At the DFT-HSE06 level, SnVO4 (space group Pmc21) (remark: another spin order may be lower) shows a net magnetic moment of 1.00 μB per formula unit.
According to r2SCAN+rVV10, Sn4AlInNa2 (space group Cc) has a net moment per formula unit of 0.00 μB.
At the r2SCAN+rVV10 level, TaAu2CuTe4 (space group P-42m) shows a magnetic moment per formula unit of 0.00 μB.
According to BEEF-vdW, FeAlH6 (space group R-3) (remark: another spin order may be lower) has a net moment per formula unit of 1.00 μB.